First-principles data

DFT-r2SCAN run on As3 Ca2 Ni1 Pd4 in P-4m2, no. 115 finished: magnetic moment per atom = 0.00 μB per atom
DFT-r2SCAN run on C2 Ta3 Zn1 in P63/mmc, no. 194 finished: wavelength at the reflectance minimum = 420 nm, reflectivity at the dip wavelength = 48 %
DFT-r2SCAN run on Li4Cu3O6 in Cm finished: DOS(E_F) = 0.16 per eV per atom
DFT-r2SCAN run on orthorhombic perovskite calcium hafnate finished: ρ = 6.97 g/cm3, decomposition energy ΔE_d (compound minus competing phases) = -38 meV/atom, cohesive energy = 7.05 eV per atom
DFT-HSE06 run on brannerite-type zinc metavanadate, F replacing O, Wyckoff site 4i, x = 0.35, y = 0, z = 0.89 finished: luminescence band width at room temperature for capture of a hole by the defect with charge 0 = 0.68 eV
r2SCAN+U shifted to the HSE06 gap run on Na2WF6 in P42/mnm finished: refractive index at 589 nm (E ⊥ c) = 1.49, c-axis refractive index at 589 nm = 1.51
DFT-r2SCAN run on Cu1 Ir1 Ni2 Sc4 in R-3m, no. 166 finished: optical reflectivity R at 450 nm = 37 %, optical reflectivity R at 550 nm = 37 %, optical reflectivity R at 633 nm = 48 %, optical reflectivity R at 650 nm = 50 %
r2SCAN with HSE06 band edges run on Ti2Ni2GaSb in I-42d, Ti vacancy, in the growth that favours it most (remark: further charges may be stable) finished: energy of defect formation with the Fermi level at the gap centre = 3.03 eV
DFT-r2SCAN run on Al3 Mg1 Zr12 in P4/mmm, no. 123 finished: EFG tensor eigenvalue V_zz for Mg = 0.15 ×10²¹ V/m², Mg quadrupolar asymmetry parameter η_Q = 0.00, magnitude of e²qQ/h at the Mg site = 0.698 MHz, Mg NQR frequency ν_NQR (highest line) = 0.210 MHz
r2SCAN+D3(BJ) run on beta-beryllium oxide, +1.5% [100] uniaxial strain (remark: without LO-TO splitting) finished: highest phonon wavenumber at q = 0 (without LO–TO splitting) = 1000 1/cm [experimental value: unstrained BeO (bromellite, P63mc): highest zone-centre phonon = 1097 cm⁻¹ (Raman)]
r2SCAN+rVV10 run on C8H12CuN18O6 in P-1, no. 2 finished: energy above hull (E_hull) = 432 meV/atom, cohesive energy = 4.42 eV per atom, ρ = 2.02 g/cm3
r2SCAN+rVV10 run on As2 K2 Pt1 in Cmcm, no. 63 finished: phonon cut-off frequency ν_max = 291 1/cm, average phonon frequency = 121 1/cm, equivalent Debye temperature for the first phonon frequency moment = 232 K, width of the largest phonon bandgap = 64 1/cm, ZPVE = 22.5 meV/atom, specific heat c_v at 298 K = 0.284 J/g·K